Calculated properties

formula, symmetry, case, method, remark, result
cubic trimagnesium diphosphide, -, "Si incorporated on the P sublattice, site 8a at 0 0 0", r2SCAN with HSE06 band edges, -, 300 K emission peak width (FWHM) for capture of a CBM electron by the 0 charge state 0.35 eV
Tm4O4(BO3)Cl, P21/c, Cl vacancy, r2SCAN with HSE06 band edges, further charges may be stable, emission bandwidth at 300 K for hole capture by a center of charge 0 0.61 eV